According to r2SCAN, CaN (space group C2/m) has a magnetization M of 0.0 Bohr magnetons per atom.
According to TASK, BaMoF6 (space group R-3m) has a magnetization M of 0.2 Bohr magnetons per atom.
At the r2SCAN level, Ti₂Mn₃Ga (space group P6₃/mmc) shows a magnetization M of 0.0 Bohr magnetons per atom.
According to r2SCAN, Zr3Cu2Al (space group P4/mmm) has a magnetization M of 0.0 Bohr magnetons per atom.
At the r²SCAN+rVV10 level, a (110)-oriented Mg₄MnPd₅ surface (space group P4/mmm) (4.3 Å slab) (remark: not the ground state) shows a magnetization M of 0.5 Bohr magnetons per atom.
According to PBEsol, Sc₂Mn₃Ir (space group R-3m) (remark: doubtful) has a magnetization M of 0.2 Bohr magnetons per atom.
At the optB86b-vdW level, beta-HfNI shows a magnetization M of 0.0 Bohr magnetons per atom.
At the r²SCAN+U level, Tl₂CdFeF₆ (space group Immm) shows a magnetization M of 0.0 Bohr magnetons per atom.